Computed values

With DFT (r2SCAN), we obtain for ordered AgTa0.5Nb0.5O3 (P4/mmm, No. 123) an electrons per atom (filled shells, Ag 4d) of 9.9, a band centre from the valence band top (filled shells, Ag 4d) of -1.33 eV, an electrons per atom (filled shells, Ta 5d) of 2.3, a band centre from the valence band top (filled shells, Ta 5d) of -4.34 eV, an electrons per atom (filled shells, Nb 4d) of 2.5 and a band centre from the valence band top (filled shells, Nb 4d) of -4.31 eV.
With DFT (r2SCAN), we obtain for SrCaAuGa (Amm2, No. 38) a states at the Fermi level of 0.81 per eV per atom.
With DFT (r2SCAN), we obtain for KSeO2F (P2_1/m, No. 11) a nearest neighbours (Se–O) of 1.64 Å, a nearest neighbours (Se–F) of 1.90 Å and a nearest neighbours (K–O) of 2.82 Å.
Calculations on HfTi5Rh6 (Immm, No. 71) with DFT (r2SCAN) yield an elastic constant (C11) of 272 GPa, an elastic constant (C12) of 154 GPa, an elastic constant (C13) of 173 GPa, an elastic constant (C22) of 308 GPa, an elastic constant (C23) of 155 GPa and an elastic constant (C33) of 251 GPa.
Calculations on GaRhO3 (R-3, No. 148) with DFT (r2SCAN) yield an electron effective mass of 0.95 m_e.
With r²SCAN+rVV10 and r²SCAN, we obtain for Cd3BeTe4 (P-43m) a strongest infrared line of 394 cm-1, a strongest infrared line's intensity of 1004 km/mol, a total infrared intensity of 1652 km/mol and a highest polar longitudinal frequency of 406 cm-1.
Calculations on VRu2Ir (Ama2, No. 40) with DFT (r2SCAN) yield an elastic constant (C44) of 155 GPa, an elastic constant (C55) of 143 GPa and an elastic constant (C66) of 136 GPa.
Calculations on Sc2BiTe (R-3m, No. 166) with DFT (r2SCAN) yield a volume of 26 Å³/atom.
With G₀W₀@r²SCAN (with r²SCAN's spin-orbit coupling added), we obtain for AlSe (P-6m2, No. 187) a computed least direct gap by G0W0 with spin-orbit coupling of 3.46 eV and a computed excess of the least direct gap over the band gap by G0W0 with spin-orbit coupling of 0.97 eV.
With r²SCAN+U, we obtain for a (0001) slab of NiPtO3 (R-3, No. 148) (top layer Ni, then 3 O, from the bulk band edges) a surface ionization energy of 5.6 eV.
Calculations on CoNi2 (Pm, No. 6) with DFT (r2SCAN) yield a volume of 11 Å³/atom.
With PET-OMAD-S (machine-learned potential), we obtain for ordered Si0.1Ge0.9 (I-4m2, No. 119) ([110] axis strained by +1.6%, remaining dimensions unchanged) a lowest optical phonon at the zone centre (negative if imaginary) of 60.17 cm⁻¹.
Calculations on titanium-vacancy-assisted migration of titanium-site aluminum in anatase TiO2 (net charge -5) with RPA+ on r²SCAN's orbitals (remark: The guest and the vacancy have formal charges of one sign, so they may repel, and be kept together only by the definition; this method missed its lab check) yield a migration barrier (within the (1 0 -1) plane) of 2.39 eV.
With r²SCAN+rVV10, we obtain for the ScPd3(110)/AlGaN2(100) [wurtzite (11-20)] interface, coincidence cell 2 a shortest distance across of 2.12 Å and an interface dipole of -0.751 eV.
With DFT (LDA), we obtain for Li2HF (C2/m, No. 12) a hole mass (harmonic mean over directions) of 1.370 m_e, a shear modulus (Hill average) of 50.79 GPa, a Young's modulus (Hill average) of 118.7 GPa, a highest zone-centre vibration of the computed cell of 1023 cm⁻¹, an energy of mixing from LiF and LiH in the Fm-3m structure of 22.48 meV/atom and a Poisson's ratio (Hill average) of 0.168.
With DFT (r2SCAN), we obtain for ZrZnAl2 (P4/mmm) a bulk modulus of 112 GPa.